DFT results

crystal  space group  case  method  remark  result
Hf2Zn3Al  P63/mmc  -  r2SCAN  -  magnetisation 0.19 T; spin polarisation at Fermi level -17 %
phenakite (Be2SiO4)  -  at 600 K  r2SCAN  -  lattice thermal conductivity (a) 19 W/(m K); lattice thermal conductivity (b) 19 W/(m K); lattice thermal conductivity (c) 31 W/(m K)
Ti5Te4 (110) surface  #87  21.4 Å film  HISS  -  computed band gap 0.00 eV
Tl2TiCl6  Fm-3m  -  r2SCAN+rVV10  -  electron effective mass 2.10 m_e
AlTaFe2  #8  -  r2SCAN  -  formation energy -0.20 eV/atom
Mo2LuNaO8  #82  -  r2SCAN  -  mean Bader charge (Na) 0.90 e; mean Bader charge (Lu) 2.32 e; mean Bader charge (Mo) 2.77 e; mean Bader charge (O) -1.10 e
TiTaB3  Cmcm  -  r2SCAN  -  formation energy -1.01 eV/atom
orthorhombic TaLaO4  -  native La interstitial, in the growth that favours it most  r2SCAN with HSE06 band edges  further charges may be stable; The perfect crystal gains by a distortion that a defect or a carrier set off in another calculation, so it is probably unstable at 0 K, and these numbers are for the undistorted form  formation energy with Fermi level in mid gap -0.70 eV